Calculated properties

NdPO₄ (#14) by BEEF-vdW → volume of the conventional unit cell 304.6 Å³, number of atoms in the cell 24, volume per atom 12.69 Å³